| crystal | system | theory | remark | charge-state transition level (1-/0) referenced to the VBM [eV] | charge-state transition level (1-/0) under the CBM [eV] |
|---|---|---|---|---|---|
| α-quartz SiO2 | substitutional Hf impurity at the Si site (Hf_Si) | DFT-HSE06 | at or just beyond a band edge in HSE06 | 7.77 | 0.01 |